First-principles data

Within r2SCAN meta-GGA, rhombohedral N5 Sc3 Ti1 Zr1 (R3m) is found to have a magnetic moment per formula unit of 0.00 μB. monoclinic F7 Ni1 Sr2 (P2₁/c) was studied in r2SCAN+U, where its total magnetic moment equals 1.0 μB/formula unit. orthorhombic ZnSeO₃ (zinc selenite) (Pnma) was studied in r2SCAN meta-GGA, where its net moment equals 0.00 μB/formula unit. tetragonal F4 In1 Li1 (I4₁/a) was studied in r2SCAN meta-GGA, where its magnetic moment equals 0.00 μB/formula unit. monoclinic Co1 Fe1 Mn3 Ni1 Pd2 (C2/m) was studied in r2SCAN meta-GGA (remark: another spin order may be lower), where its net magnetic moment per f.u. equals 18.38 μ_B. tetragonal Se3 Si4 Te5 (I4̄c2) was studied in r2SCAN meta-GGA, where its magnetic moment equals 0.00 μB/formula unit. Within r2SCAN+rVV10, orthorhombic Bi1 Cs2 Sb2 Tl1 (Pmn2₁) is found to have a magnetic moment per formula unit of 0.00 μB. Within r2SCAN meta-GGA, orthorhombic Cd2 Os1 Y6 (Immm) is found to have a total magnetic moment per formula unit of 0.69 μB. Within DFT (PBEsol), Sr3ZrRhO7 (I4mm) (remark: another spin order may be lower) is found to have a total spin moment of 1.11 μB per formula unit. Within r2SCAN+U+rVV10, monoclinic Cl8 Mn3 Na1 (C2/m) is found to have a net magnetic moment of 14.00 μB/formula unit. Within r2SCAN+rVV10, monoclinic As₂Te₃ (arsenic tritelluride) (P2₁/c) is found to have a total magnetic moment of 0.00 μB per formula unit. hexagonal B2 Co1 Mg1 Ni2 (P6₂22) was studied in r2SCAN meta-GGA, where its total spin moment equals 0.00 μB per formula unit. monoclinic CrPS₄ (chromium thiophosphate) (C2/m) was studied in HSE03 (remark: other calculations of this phase find no net moment), where its magnetic moment per formula unit equals 3.0 μB. Within HSE03, VSnO2 (R-3m) (remark: other calculations of this phase find no net moment) is found to have a magnetic moment per formula unit of 1.99 μB. Within DFT (PBE), cubic CaVO₃ (remark: doubtful) is found to have a magnetic moment of 0.33 μB/formula unit. orthorhombic Fe1 Sn3 Sr1 (Fmm2) was studied in BEEF-vdW (remark: another spin order may be lower), where its net magnetic moment equals 1.53 μB/formula unit. Within r2SCAN+rVV10, orthorhombic Ba1 Br6 Th1 (Pmma) is found to have a total magnetic moment of 0.00 μB/formula unit. trigonal Mn1 Rh3 Sc2 (P3̄m1) was studied in r2SCAN meta-GGA, where its magnetic moment equals 4.56 μB/formula unit. trigonal Hf1 Mn2 Pt9 (P3̄m1) was studied in HSE06 hybrid DFT (remark: another spin order may be lower), where its net magnetic moment per f.u. equals 11.15 μ_B. Pt3Bi2 (P-6m2) was studied in r2SCAN+rVV10, where its net magnetic moment equals 0.00 μB per formula unit. Within r2SCAN+rVV10, trigonal Ca1 O13 Si3 Y4 (P3̄) is found to have a net moment of 0.00 μB/formula unit. Within DFT (PBEsol), ferberite (iron(II) tungstate) (remark: other calculations of this phase find no net moment) is found to have a net magnetic moment per f.u. of 4.00 μ_B. Within vdW-DF, trigonal Hf1 S4 Se2 V2 (P3̄m1) (remark: another spin order may be lower) is found to have a net moment of 2.09 μB/formula unit. cubic Mg3 Tm1 (Pm3̄m) was studied in DFT (PBEsol) (remark: other calculations of this phase find no net moment), where its net magnetic moment per f.u. equals 1.27 μ_B. hexagonal Pt1 Sb1 Sr1 (P6̄m2) was studied in r2SCAN+rVV10, where its net magnetic moment equals 0.00 μB per formula unit. tetragonal Na1 O2 Tb1 (I4₁/amd) was studied in PBEsol+SOC (remark: other calculations of this phase find no net moment), where its total magnetic moment equals 5.94 μB/formula unit. Within r2SCAN meta-GGA, BaBe2Cl6 (C2) is found to have a net magnetic moment per f.u. of 0.00 μ_B. orthorhombic Hf1 Mg3 Pt6 Ti2 (Cmmm) was studied in r2SCAN meta-GGA (remark: another spin order may be lower), where its total moment μ_tot equals 1.60 μB per formula unit. Within r2SCAN meta-GGA, CuPt-ordered Ga₂AsP (R3m) is found to have a total magnetic moment of 0.00 μB/formula unit. orthorhombic As1 Rh1 V1 (Pnma) was studied in r2SCAN meta-GGA, where its total spin moment equals 0.00 μB/formula unit. Within r2SCAN+U, Ni3VO5 (Pbcm) is found to have a net moment per formula unit of 0.00 μB. Within r2SCAN meta-GGA, cubic Co17 Fe9 Si6 (Fm3̄m) is found to have a total magnetic moment of 52.87 μB/formula unit.